First-principles data

According to r²SCAN, Sr$_2$Ir$_5$Ge$_4$ (space group Fmmm) has a reflectivity for light of wavelength 450 nm of 43 %, a reflectivity for light of wavelength 550 nm of 51 %, a reflectivity for light of wavelength 633 nm of 57 % and a reflectivity for light of wavelength 650 nm of 58 %.
According to r²SCAN, AgAu$_3$ZnGa (space group P2$_1$/m) has a reflectivity for light of wavelength 450 nm of 70 %, a reflectivity for light of wavelength 550 nm of 76 %, a reflectivity for light of wavelength 633 nm of 77 % and a reflectivity for light of wavelength 650 nm of 77 %.
At the r²SCAN level, CsCo$_2$P$_2$ (space group I4/mmm) shows a reflectivity for light of wavelength 450 nm of 31 %, a reflectivity for light of wavelength 550 nm of 45 %, a reflectivity for light of wavelength 633 nm of 46 % and a reflectivity for light of wavelength 650 nm of 45 %.
According to r²SCAN, Ho2RhSi3 (space group P63/mmc) has a reflectivity for light of wavelength 450 nm of 46 %, a reflectivity for light of wavelength 550 nm of 50 %, a reflectivity for light of wavelength 633 nm of 52 % and a reflectivity for light of wavelength 650 nm of 52 %.